Crystal & Space group & Case & Method & Remark & Result \\
\hline
AlNaSe2 & C2/c, monoclinic & (001) in-plane biaxial strain of +0.8% & r2SCAN & - & lowest q = 0 optical phonon frequency ν_opt (minus sign if imaginary) 60.63 cm^-1 \\
FeMn3B2 & Fmm2 & -1% biaxial strain in the (001) plane & HSE12s & - & average volume per atom 8 Å^3/atom \\
Zr6CON(0 0 1) & P42nm, tetragonal & Zr2N-terminated, with Zr2C beneath and, on the other side, Zr2O-terminated, with Zr2C beneath & r2SCAN & - & averaged surface energy E_surf 2.09 J/m²; average isotropic surface stress (positive = tensile) 0.6 N/m \\
PdAu2Ga4 & C2/m & - & r2SCAN & metallic, and in good metals electrons carry most of the heat & Pugh ratio (K/G) 2.85; longitudinal sound velocity 3.51 km s⁻¹; v_t 1.72 km s⁻¹; v_m 1.93 km s⁻¹; Θ_D 220 K; minimum lattice thermal conductivity κ_min 0.57 W/m-K \\